InGaAl2O6 [Cm]
functional: vdW-DF-C09
unit-cell volume: 218.0 Å³
number of formula units Z: 2

Li4CuMn3(PO4)4 [Pm]
functional: r²SCAN+U
unit-cell volume: 296.0 Å³
number of formula units Z: 1

trippkeite copper(II) metaarsenite
functional: r²SCAN+D3
unit-cell volume: 406.0 Å³
number of formula units Z: 4
volume per atom: 14.50 Å³

Hg5Sn3Se8 [R-3m]
functional: PET-OMat-S (machine-learned potential)
unit-cell volume (hexagonal axes): 1227 Å³
number of formula units Z: 3